Crystal & Space group & Method & Result \\
\hline
Ba$_3$YRhO$_6$ & R-3c, No. 167 & r2SCAN & unit cell volume (hexagonal axes) 1062 Å³; number of atoms in the cell 66 \\
Zr$_8$Fe$_4$B & Fd-3m, No. 227 & PBEsol & cell volume V (Z = 8) 1766 Å³ \\
CdCN$_2$ & R-3m, No. 166 & PBEsol & cell volume V (hexagonal axes, 12 atoms) 104.2 Å³ \\
EuMg$_5$ & C2/m, No. 12 & HSE12s & unit cell volume (12 atoms) 322.5 Å³ \\